Computed values

[r2SCAN+rVV10] MgZr3N [Pm-3m], (110) surface: work function = 3.48 eV
[r2SCAN with HSE06's shift] amorphous Si68B32 oxide (remark: a learned potential made the glass): computed E_Tauc = 8.263 eV, refractive index at 633 nm = 1.460